Task: estimate the PET-OMAD-S+D3(BJ) (machine-learned potential) result for CuHg2GaTe3S in Cm.
Answer: volume of the conventional unit cell 432.3 Å³ and number of formula units Z 2

Q: What does SevenNet-0 (machine-learned potential) give for InAlPSb in P3m1?
A: The volume of the conventional unit cell (4 atoms) is 113.9 Å³ and the volume per atom is 28.46 Å³.

Task: estimate the MACE-MPA-0 (machine-learned potential) result for Sr2SnBiP2 in P4mm.
Answer: volume of the conventional unit cell (Z = 1) 181.4 Å³

Task: estimate the r²SCAN result for HfFeSb in Pnma.
Answer: volume of the conventional unit cell (Z = 4) 217.0 Å³ and volume per atom 18.08 Å³

Q: What does PW91 give for NaScNb2O6 in P4/mmm?
A: The volume of the conventional unit cell (10 atoms) is 126.5 Å³ and the volume per atom is 12.65 Å³.

Q: What does BLYP give for wurtzite GaSb in P63mc?
A: The volume of the conventional unit cell is 128.7 Å³ and the number of atoms in the cell is 4.

Q: What does r²SCAN give for Dy5Cd in C2/m?
A: The volume of the conventional unit cell (12 atoms) is 358.0 Å³.

Q: What does MEAM (force field) give for Fe in I4/mmm (remark: doubtful)?
A: The volume of the conventional unit cell (2 atoms) is 23.55 Å³.

Q: What does optB86b-vdW give for KBiS in P-3m1?
A: The volume of the conventional unit cell is 440.0 Å³ and the number of atoms in the cell is 12.

Task: estimate the GGA-PBEsol result for PtS2 in Pnnm.
Answer: volume of the conventional unit cell 105.1 Å³, number of formula units Z 2 and volume per atom 17.52 Å³

Q: What does CHGNet 0.3.0+D3(BJ) (machine-learned potential) give for PbAl2ZrO6 in I-42m?
A: The volume of the conventional unit cell is 208.5 Å³ and the number of formula units Z is 2.

Q: What does PET-OMAD-S (machine-learned potential) give for In2NAs in P3m1?
A: The volume of the conventional unit cell is 85.44 Å³, the number of formula units Z is 1 and the volume per atom is 21.36 Å³.

Task: estimate the r²SCAN+D4 result for AlB2N2P in P3m1.
Answer: volume of the conventional unit cell (6 atoms) 54.65 Å³ and volume per atom 9.108 Å³

Task: estimate the PET-OMat-S (machine-learned potential) result for Co5Al in P4/mmm.
Answer: volume of the conventional unit cell (6 atoms) 67.29 Å³

Q: What does PET-MAD-S 1.6 (machine-learned potential) give for NbSn3S5Se3 in Cm?
A: The volume of the conventional unit cell (24 atoms) is 598.9 Å³.

Task: estimate the GGA-PBEsol result for ScTi3Zn4 in Im-3m.
Answer: volume of the conventional unit cell 249.6 Å³ and number of formula units Z 2

Task: estimate the r²SCAN result for Fe3Pd in Pmmn.
Answer: volume of the conventional unit cell 104.9 Å³ and number of atoms in the cell 8

Task: estimate the EAM (force field) result for Co2Pd2Pt3 in Imm2.
Answer: volume of the conventional unit cell 192.5 Å³ and number of atoms in the cell 14

Task: estimate the MS0 result for K4SeSO6 in P3m1.
Answer: volume of the conventional unit cell (12 atoms) 224.5 Å³

Q: What does HSE12s give for WMoSi2 in P2_1/m?
A: The volume of the conventional unit cell is 110.5 Å³ and the number of atoms in the cell is 8.

Q: What does MS1 give for Pt7In in Fm-3m?
A: The volume of the conventional unit cell (Z = 4) is 488.0 Å³ and the volume per atom is 15.25 Å³.

Task: estimate the r²SCAN result for K2ZnSiO4 in I-4.
Answer: volume of the conventional unit cell (16 atoms) 230.2 Å³

Q: What does LAK give for HfO2 in P42/nmc?
A: The volume of the conventional unit cell (6 atoms) is 67.50 Å³.

Task: estimate the r²SCAN result for V3Mo3Al2 in R32.
Answer: volume of the conventional unit cell (hexagonal axes, Z = 3) 344.9 Å³ and volume per atom 14.37 Å³